Computed values

At the SevenNet-l3i5+D3(BJ) (machine-learned potential) level, GaIn4P2Sb3 in #160 (under biaxial strain of +2% in the (0001) plane) shows a wavenumber of the lowest-lying optical phonon at the Brillouin zone centre (negative if imaginary) of 21.71 1/cm.

According to DFT (PBEsol), Co7Fe in #187 has a wavenumber of the lowest-lying optical phonon at the Brillouin zone centre (negative if imaginary) of 133.1 1/cm.

According to r2SCAN meta-GGA, MoZr5 in #12 (under biaxial strain of +1.2% in the (001) plane) has a wavenumber of the lowest-lying optical phonon at the Brillouin zone centre (negative if imaginary) of -37.29 1/cm.

According to DFT (PBEsol), MgZr2 in #139 has a wavenumber of the lowest-lying optical phonon at the Brillouin zone centre (negative if imaginary) of 119.6 1/cm, a ρab (phonon-limited, 300 K) of 23.96 μΩ·cm, a phonon-induced electrical resistivity in the c direction at 300 K of 35.17 μΩ·cm, an EPC constant λ of 0.368 and an average distance an electron travels between collisions at 300 K of 6.540 nm.

According to PET-MAD-S 1.6 (machine-learned potential), Al4CuRu in #124 (remark: doubtful) has a wavenumber of the lowest-lying optical phonon at the Brillouin zone centre (negative if imaginary) of 61.62 1/cm.

According to r2SCAN meta-GGA, In3PtSn8 in Pm-3m has a wavenumber of the lowest-lying optical phonon at the Brillouin zone centre (negative if imaginary) of 41.53 1/cm.

According to DFT (PBEsol), CaMgZnAl in F-43m (at 3 GPa) has a wavenumber of the lowest-lying optical phonon at the Brillouin zone centre (negative if imaginary) of 129.9 1/cm.

At the r2SCAN meta-GGA level, Al3GaAs4 in #215 (under biaxial strain of +3% in the (001) plane) shows a wavenumber of the lowest-lying optical phonon at the Brillouin zone centre (negative if imaginary) of 99.99 1/cm, a κl,avg (300 K) of 41.77 W/mK, a phonon thermal conductivity κph in the plane normal to c at 300 K of 42.26 W/mK, a lattice thermal conductivity in the c direction at 300 K of 40.78 W/mK and a mean κ_lat of the monoisotopic crystal at T = 300 K of 42.50 W/mK.

At the r2SCAN meta-GGA level, SnSe2O6 in #14 (under biaxial strain of +2.4% in the (100) plane) shows a wavenumber of the lowest-lying optical phonon at the Brillouin zone centre (negative if imaginary) of 24.63 1/cm.

At the AM05 level, HgSnF6 in R-3 shows a wavenumber of the lowest-lying optical phonon at the Brillouin zone centre (negative if imaginary) of 75.66 1/cm.

According to HSE06 hybrid DFT, Al3InSb4 in #156 (under biaxial strain of +3% in the (11-20) plane, other dimensions fixed) has a wavenumber of the lowest-lying optical phonon at the Brillouin zone centre (negative if imaginary) of 37.74 1/cm.

According to PET-MAD-S 1.6 (machine-learned potential), Ge2SnS2Te in #156 has a wavenumber of the lowest-lying optical phonon at the Brillouin zone centre (negative if imaginary) of 45.03 1/cm.

At the optB88-vdW level, half-Heusler YNiBi in F-43m (-1% biaxial strain in the (001) plane) shows a wavenumber of the lowest-lying optical phonon at the Brillouin zone centre (negative if imaginary) of 147.8 1/cm.

At the HSE06 hybrid DFT level, Sn2AuSb in #166 (under biaxial strain of +3% in the (0001) plane) shows a wavenumber of the lowest-lying optical phonon at the Brillouin zone centre (negative if imaginary) of 59.98 1/cm.

At the optB88-vdW level, Cu3Hf in #221 (fixed VCu3 cell) shows a wavenumber of the lowest-lying optical phonon at the Brillouin zone centre (negative if imaginary) of 83.83 1/cm.

Measurements on unstrained BeO (P63mc) find an electronic permittivity of 2.9 (from n squared). Measurements on unstrained BeO (hexagonal, P63mc) find a refractive index of 1.719 (293 K). According to DFT (PBEsol), wurtzite BeO in P63mc (+2% uniaxial strain along [1-100], other dimensions held) has a wavenumber of the lowest-lying optical phonon at the Brillouin zone centre (negative if imaginary) of 322.9 1/cm, a mean electronic dielectric constant ε∞ of 3.135 and a n∞ (orientational average) of 1.771.

At the rVV10 level, Sn2ZrS5Se in #156 shows a wavenumber of the lowest-lying optical phonon at the Brillouin zone centre (negative if imaginary) of 23.11 1/cm.

According to CHGNet 0.3.0 (machine-learned potential), Hg4MgS4Se in #160 has a wavenumber of the lowest-lying optical phonon at the Brillouin zone centre (negative if imaginary) of 17.38 1/cm.

At the r2SCAN+D3(BJ) level, Sn4ZrS4Se6 in P3m1 shows a wavenumber of the lowest-lying optical phonon at the Brillouin zone centre (negative if imaginary) of 13.10 1/cm.

According to HSE06 hybrid DFT, WVP2 in #164 has a wavenumber of the lowest-lying optical phonon at the Brillouin zone centre (negative if imaginary) of 206.0 1/cm.

According to DFT (PBEsol), Ba2V2Se2OF2 in I4/mmm (-0.75% uniaxial strain along [100]) (remark: not the ground state; doubtful) has a wavenumber of the lowest-lying optical phonon at the Brillouin zone centre (negative if imaginary) of -116.9 1/cm.

According to r2SCAN meta-GGA, Pd2Cl5F3 in #8 has a wavenumber of the lowest-lying optical phonon at the Brillouin zone centre (negative if imaginary) of 68.25 1/cm.

At the HSE06 hybrid DFT level, Pb3Mg2 in #166 shows a wavenumber of the lowest-lying optical phonon at the Brillouin zone centre (negative if imaginary) of 17.59 1/cm.

According to HSE06 hybrid DFT, PdBa3O4 in #139 has a wavenumber of the lowest-lying optical phonon at the Brillouin zone centre (negative if imaginary) of -33.64 1/cm.

At the MACE-MPA-0 (machine-learned potential) level, Pd3CoHf8 in #123 shows a wavenumber of the lowest-lying optical phonon at the Brillouin zone centre (negative if imaginary) of 31.21 1/cm.

According to MACE-MPA-0 (machine-learned potential), PdFe4V in #216 has a wavenumber of the lowest-lying optical phonon at the Brillouin zone centre (negative if imaginary) of 141.4 1/cm.

At the r2SCAN meta-GGA level, AlIn3As4 in #25 shows a wavenumber of the lowest-lying optical phonon at the Brillouin zone centre (negative if imaginary) of 52.30 1/cm, a κl,avg (300 K) of 16.24 W/mK and a mean κ_lat of the monoisotopic crystal at T = 300 K of 16.26 W/mK.

According to PET-OMat-S (machine-learned potential), FeV3 in #223 (under biaxial strain of -2.25% in the (001) plane, other dimensions fixed) has a wavenumber of the lowest-lying optical phonon at the Brillouin zone centre (negative if imaginary) of 190.7 1/cm.

At the r2SCAN meta-GGA level, TiCs2Br5I in #107 (under biaxial strain of -1% in the (110) plane) shows a wavenumber of the lowest-lying optical phonon at the Brillouin zone centre (negative if imaginary) of 29.29 1/cm, a mean electronic dielectric constant ε∞ of 3.797 and a n∞ (orientational average) of 1.949.

According to HSE06 hybrid DFT, InTl2LuCl6 in #146 has a wavenumber of the lowest-lying optical phonon at the Brillouin zone centre (negative if imaginary) of 29.67 1/cm.

According to SevenNet-l3i5 (machine-learned potential), inverse Heusler Mn2RuSn in F-43m (-1.5% biaxial strain in the (111) plane) has a wavenumber of the lowest-lying optical phonon at the Brillouin zone centre (negative if imaginary) of 130.6 1/cm.

According to PET-OMat-S (machine-learned potential), Ni2Sc2Ge in #71 has a wavenumber of the lowest-lying optical phonon at the Brillouin zone centre (negative if imaginary) of 89.04 1/cm.